Simulation summary

- CdZn3Se3Te [R3m], on the lattice of MgZn3Se3Te: SOGGA hole effective mass (harmonic mean over directions) 0.202 m_0
- FrCrSe2 [R-3m]: HISS hole effective mass (harmonic mean over directions) 0.490 m_0, largest local magnetic moment (spin contribution) 3.307 Bohr magnetons